Calculations on free holes in ordered MgTe<sub>0.5</sub>Se<sub>0.5</sub> in #122 with HSE06 with spin–orbit coupling yield a maximum PF/τ at 300 K of 9.8 ×10¹⁰ W/(m K² s), a maximum PF/τ at 600 K of 23 ×10¹⁰ W/(m K² s) and a maximum PF/τ at 900 K of 30 ×10¹⁰ W/(m K² s).
With r2SCAN with spin–orbit coupling, we obtain for free holes in cesium hydroselenate in #14 (remark: The holes are so heavy that they may hop rather than move in bands, which the calculation assumes) a maximum PF/τ at 300 K of 3.4 ×10¹⁰ W/(m K² s), a maximum PF/τ at 600 K of 3.2 ×10¹⁰ W/(m K² s) and a maximum PF/τ at 900 K of 2.8 ×10¹⁰ W/(m K² s).
With HSE06 with spin–orbit coupling, we obtain for electrons in RbSrPO4 in Pnma a maximum PF/τ at 300 K of 2.8 ×10¹⁰ W/(m K² s), a maximum PF/τ at 600 K of 7.6 ×10¹⁰ W/(m K² s) and a maximum PF/τ at 900 K of 14 ×10¹⁰ W/(m K² s).
Calculations on free holes in ordered Mg<sub>0.5</sub>Hg<sub>0.5</sub>Se in #156 with r2SCAN with spin–orbit coupling (remark: The undoped crystal's own electrons and holes change the coefficient by 10 μV/K or more up to 10¹⁸ per cm³ at 600 K and up to 10¹⁹ at 900 K, and the second set's often at heavier doping and lower temperature too. Those values, of which some even have their sign reversed, hang on the gap, and on giving electrons and holes the same relaxation time. r2SCAN usually makes a gap too narrow. HSE06 gives these bands a gap of 1.03 eV) yield a maximum PF/τ at 300 K of 6.8 ×10¹⁰ W/(m K² s), a maximum PF/τ at 600 K of 20 ×10¹⁰ W/(m K² s) and a maximum PF/τ at 900 K of 36 ×10¹⁰ W/(m K² s).
With HSE06 with spin–orbit coupling, we obtain for free holes in TlSe-type In<sub>0.5</sub>Ga<sub>0.5</sub>Se a maximum PF/τ at 300 K of 8.5 ×10¹⁰ W/(m K² s), a maximum PF/τ at 600 K of 18 ×10¹⁰ W/(m K² s) and a maximum PF/τ at 900 K of 26 ×10¹⁰ W/(m K² s).
With HSE06 with spin–orbit coupling, we obtain for conduction-band electrons in As1 Cu3 S3 Se1 in #8 a highest power factor normalised by the relaxation time at 300 K with a Seebeck coefficient of magnitude no less than 100 microvolts per K of 3.1 ×10¹⁰ W/(m K² s).
Calculations on free holes in Al2 O5 Sr2 in #46 with HSE06 with spin–orbit coupling yield a maximum PF/τ at 300 K of 7.9 ×10¹⁰ W/(m K² s), a maximum PF/τ at 600 K of 15 ×10¹⁰ W/(m K² s) and a maximum PF/τ at 900 K of 24 ×10¹⁰ W/(m K² s).
Calculations on conduction-band electrons in Mo1 Nb2 O8 in #1 with HSE06 with spin–orbit coupling yield a maximum PF/τ at 300 K of 4.0 ×10¹⁰ W/(m K² s), a maximum PF/τ at 600 K of 14 ×10¹⁰ W/(m K² s) and a maximum PF/τ at 900 K of 29 ×10¹⁰ W/(m K² s).
With r2SCAN with spin–orbit coupling, we obtain for free holes in Ba1 O8 Pt1 S2 in #12 (remark: The holes are so heavy that they may hop rather than move in bands, which the calculation assumes) a maximum PF/τ at 300 K of 11 ×10¹⁰ W/(m K² s), a maximum PF/τ at 600 K of 12 ×10¹⁰ W/(m K² s) and a maximum PF/τ at 900 K of 11 ×10¹⁰ W/(m K² s).
Calculations on free holes in Ag2 F5 In1 in #63 with r2SCAN with spin–orbit coupling (remark: The undoped crystal's own electrons and holes change the coefficient by 10 μV/K or more up to 10¹⁸ per cm³ at 900 K, and the second set's often at heavier doping and lower temperature too. Those values hang on the gap, and on giving electrons and holes the same relaxation time. r2SCAN usually makes a gap too narrow. HSE06 gives these bands a gap of 2.95 eV; The holes are so heavy that they may hop rather than move in bands, which the calculation assumes) yield a maximum PF/τ at 300 K of 11 ×10¹⁰ W/(m K² s), a maximum PF/τ at 600 K of 11 ×10¹⁰ W/(m K² s) and a maximum PF/τ at 900 K of 11 ×10¹⁰ W/(m K² s).
Calculations on free holes in Ag2 Mg1 Si1 Te4 in #121 with HSE06 with spin–orbit coupling yield a highest power factor normalised by the relaxation time at 300 K with a Seebeck coefficient of magnitude no less than 100 microvolts per K of 5.4 ×10¹⁰ W/(m K² s) and a highest power factor normalised by the relaxation time at 600 K with a Seebeck coefficient of magnitude no less than 100 microvolts per K of 26 ×10¹⁰ W/(m K² s).
With HSE06 with spin–orbit coupling, we obtain for holes in ThAgPO in P4/nmm a maximum PF/τ at 300 K of 3.1 ×10¹⁰ W/(m K² s), a maximum PF/τ at 600 K of 11 ×10¹⁰ W/(m K² s) and a maximum PF/τ at 900 K of 21 ×10¹⁰ W/(m K² s).
Calculations on conduction-band electrons in hexagonal Rb<sub>3</sub>Bi in #194 with HSE06 with spin–orbit coupling yield a maximum PF/τ at 900 K of 5.5 ×10¹⁰ W/(m K² s).
Calculations on conduction-band electrons in ordered Ag<sub>2</sub>Te<sub>0.75</sub>Se<sub>0.25</sub> in #1 with HSE06 with spin–orbit coupling yield a maximum PF/τ at 300 K of 2.0 ×10¹⁰ W/(m K² s), a maximum PF/τ at 600 K of 5.1 ×10¹⁰ W/(m K² s) and a maximum PF/τ at 900 K of 8.9 ×10¹⁰ W/(m K² s).
Calculations on conduction-band electrons in B1 caesium iodide with r2SCAN with spin–orbit coupling yield a highest power factor normalised by the relaxation time at 300 K with a Seebeck coefficient of magnitude no less than 100 microvolts per K of 2.5 ×10¹⁰ W/(m K² s) and a highest power factor normalised by the relaxation time at 600 K with a Seebeck coefficient of magnitude no less than 100 microvolts per K of 31 ×10¹⁰ W/(m K² s).
Calculations on free holes in calcium metatantalate in #62 with HSE06 with spin–orbit coupling (remark: The holes are so heavy that they may hop rather than move in bands, which the calculation assumes) yield a maximum PF/τ at 300 K of 9.2 ×10¹⁰ W/(m K² s), a maximum PF/τ at 600 K of 15 ×10¹⁰ W/(m K² s) and a maximum PF/τ at 900 K of 18 ×10¹⁰ W/(m K² s).
With r2SCAN with spin–orbit coupling, we obtain for conduction-band electrons in Ge1 Li2 S4 Zn1 in #7 a maximum PF/τ at 300 K of 20 ×10¹⁰ W/(m K² s), a maximum PF/τ at 600 K of 34 ×10¹⁰ W/(m K² s) and a maximum PF/τ at 900 K of 40 ×10¹⁰ W/(m K² s).
Calculations on conduction-band electrons in ordered HgTe<sub>0.75</sub>S<sub>0.25</sub> in #115 with r2SCAN with spin–orbit coupling (remark: The undoped crystal's own electrons and holes change the coefficient by 10 μV/K or more up to 10¹⁸ per cm³ at 300 K, up to 10¹⁹ at 600 K and up to 10¹⁹ at 900 K, and the second set's often at heavier doping and lower temperature too. Those values hang on the gap, and on giving electrons and holes the same relaxation time. r2SCAN usually makes a gap too narrow) yield a highest power factor normalised by the relaxation time at 300 K with a Seebeck coefficient of magnitude no less than 100 microvolts per K of 1.4 ×10¹⁰ W/(m K² s).
With HSE06 with spin–orbit coupling, we obtain for free holes in Au1 Sb1 Sr2 in #225 a highest power factor normalised by the relaxation time at 300 K with a Seebeck coefficient of magnitude no less than 100 microvolts per K of 16 ×10¹⁰ W/(m K² s) and a highest power factor normalised by the relaxation time at 600 K with a Seebeck coefficient of magnitude no less than 100 microvolts per K of 65 ×10¹⁰ W/(m K² s).
With r2SCAN with spin–orbit coupling, we obtain for holes in Ca4Te2SeS in P2/m a maximum PF/τ at 300 K of 2.7 ×10¹⁰ W/(m K² s), a maximum PF/τ at 600 K of 9.2 ×10¹⁰ W/(m K² s) and a maximum PF/τ at 900 K of 18 ×10¹⁰ W/(m K² s).
With r2SCAN with spin–orbit coupling, we obtain for electrons in BiAsSe3 in P21/m (remark: The undoped crystal's own electrons and holes change the coefficient by 10 μV/K or more up to 10¹⁸ per cm³ at 300 K, up to 10¹⁹ at 600 K and up to 10²⁰ at 900 K, and the second set's often at heavier doping and lower temperature too. Those values, of which some even have their sign reversed, hang on the gap, and on giving electrons and holes the same relaxation time. r2SCAN usually makes a gap too narrow. HSE06 gives these bands a gap of 0.30 eV) a maximum PF/τ at 300 K of 7.1 ×10¹⁰ W/(m K² s), a maximum PF/τ at 600 K of 16 ×10¹⁰ W/(m K² s) and a maximum PF/τ at 900 K of 23 ×10¹⁰ W/(m K² s).
Calculations on conduction-band electrons in olivine-type Mg<sub>2</sub>SnS<sub>4</sub> with r2SCAN with spin–orbit coupling yield a maximum PF/τ at 300 K of 13 ×10¹⁰ W/(m K² s), a maximum PF/τ at 600 K of 23 ×10¹⁰ W/(m K² s) and a maximum PF/τ at 900 K of 28 ×10¹⁰ W/(m K² s).
Calculations on free holes in Ag1 In2 P1 Se2 in #119 with r2SCAN with spin–orbit coupling (remark: The undoped crystal's own electrons and holes change the coefficient by 10 μV/K or more up to 10¹⁹ per cm³ at 600 K and up to 10¹⁹ at 900 K, and the second set's often at heavier doping and lower temperature too. Those values, of which some even have their sign reversed, hang on the gap, and on giving electrons and holes the same relaxation time. r2SCAN usually makes a gap too narrow. HSE06 gives these bands a gap of 0.81 eV) yield a maximum PF/τ at 300 K of 14 ×10¹⁰ W/(m K² s), a maximum PF/τ at 600 K of 40 ×10¹⁰ W/(m K² s) and a maximum PF/τ at 900 K of 61 ×10¹⁰ W/(m K² s).
Calculations on conduction-band electrons in ordered Mg<sub>0.25</sub>Hg<sub>0.25</sub>Cd<sub>0.5</sub>Se in #121 with HSE06 with spin–orbit coupling yield a maximum PF/τ at 300 K of 1.4 ×10¹⁰ W/(m K² s), a maximum PF/τ at 600 K of 3.9 ×10¹⁰ W/(m K² s) and a maximum PF/τ at 900 K of 7.0 ×10¹⁰ W/(m K² s).
With r2SCAN with spin–orbit coupling, we obtain for conduction-band electrons in Ca1 S4 Y2 in #62 a maximum PF/τ at 300 K of 3.8 ×10¹⁰ W/(m K² s), a maximum PF/τ at 600 K of 10 ×10¹⁰ W/(m K² s) and a maximum PF/τ at 900 K of 17 ×10¹⁰ W/(m K² s).
Calculations on conduction-band electrons in lithium bisulfate in #14 with r2SCAN with spin–orbit coupling yield a maximum PF/τ at 300 K of 3.3 ×10¹⁰ W/(m K² s), a maximum PF/τ at 600 K of 9.0 ×10¹⁰ W/(m K² s) and a maximum PF/τ at 900 K of 16 ×10¹⁰ W/(m K² s).
With r2SCAN with spin–orbit coupling, we obtain for conduction-band electrons in Ba2 Cl1 N1 in #166 (remark: The undoped crystal's own electrons and holes change the coefficient by 10 μV/K or more up to 10¹⁸ per cm³ at 900 K, and the second set's often at heavier doping and lower temperature too. Those values hang on the gap, and on giving electrons and holes the same relaxation time. r2SCAN usually makes a gap too narrow. HSE06 gives these bands a gap of 1.88 eV) a maximum PF/τ at 300 K of 11 ×10¹⁰ W/(m K² s), a maximum PF/τ at 600 K of 31 ×10¹⁰ W/(m K² s) and a maximum PF/τ at 900 K of 56 ×10¹⁰ W/(m K² s).
With r2SCAN with spin–orbit coupling, we obtain for free holes in O5 Se2 Ti2 Y2 in #139 (remark: The undoped crystal's own electrons and holes change the coefficient by 10 μV/K or more up to 10¹⁹ per cm³ at 600 K and up to 10²⁰ at 900 K, and the second set's often at heavier doping and lower temperature too. Those values, of which some even have their sign reversed, hang on the gap, and on giving electrons and holes the same relaxation time. r2SCAN usually makes a gap too narrow. HSE06 gives these bands a gap of 1.13 eV) a highest power factor normalised by the relaxation time at 300 K with a Seebeck coefficient of magnitude no less than 100 microvolts per K of 4.1 ×10¹⁰ W/(m K² s).
With r2SCAN with spin–orbit coupling, we obtain for conduction-band electrons in O5 Sr1 Te1 Zn1 in #15 a maximum PF/τ at 300 K of 2.5 ×10¹⁰ W/(m K² s), a maximum PF/τ at 600 K of 6.8 ×10¹⁰ W/(m K² s) and a maximum PF/τ at 900 K of 12 ×10¹⁰ W/(m K² s).
With HSE06 with spin–orbit coupling, we obtain for free holes in norsethite barium magnesium carbonate in #167 a maximum PF/τ at 300 K of 7.2 ×10¹⁰ W/(m K² s), a maximum PF/τ at 600 K of 18 ×10¹⁰ W/(m K² s) and a maximum PF/τ at 900 K of 27 ×10¹⁰ W/(m K² s).
With HSE06 with spin–orbit coupling, we obtain for conduction-band electrons in lanthanum yttriate in #73 a maximum PF/τ at 300 K of 3.1 ×10¹⁰ W/(m K² s), a maximum PF/τ at 600 K of 8.0 ×10¹⁰ W/(m K² s) and a maximum PF/τ at 900 K of 12 ×10¹⁰ W/(m K² s).
With r2SCAN with spin–orbit coupling, we obtain for free holes in ordered CuIn<sub>0.5</sub>Ga<sub>0.5</sub>S<sub>2</sub> in #121 (remark: The undoped crystal's own electrons and holes change the coefficient by 10 μV/K or more up to 10¹⁸ per cm³ at 600 K and up to 10¹⁹ at 900 K, and the second set's often at heavier doping and lower temperature too. Those values, of which some even have their sign reversed, hang on the gap, and on giving electrons and holes the same relaxation time. r2SCAN usually makes a gap too narrow. HSE06 gives these bands a gap of 1.42 eV) a maximum PF/τ at 300 K of 14 ×10¹⁰ W/(m K² s), a maximum PF/τ at 600 K of 44 ×10¹⁰ W/(m K² s) and a maximum PF/τ at 900 K of 72 ×10¹⁰ W/(m K² s).